First-principles data

Task: estimate the DD-RSH-CAM with spin-orbit coupling result for Hg2InSe3I (P21, No. 4).
Answer: calculated DD-RSH-CAM direct–fundamental gap difference E_g,dir − E_g 0.00 eV

Q: What does DD-RSH-CAM with spin-orbit coupling give for CsSb(OH)4 (C2, No. 5)?
A: The calculated DD-RSH-CAM direct–fundamental gap difference E_g,dir − E_g is 0.41 eV.

Q: What does DD-RSH-CAM with spin-orbit coupling give for anti-Ruddlesden-Popper Sr4P2O?
A: The calculated DD-RSH-CAM direct–fundamental gap difference E_g,dir − E_g is 0.04 eV.

Q: What does DD-RSH-CAM with spin-orbit coupling give for Ba3AsBr3 (P2/m)?
A: The calculated DD-RSH-CAM direct–fundamental gap difference E_g,dir − E_g is 0.09 eV.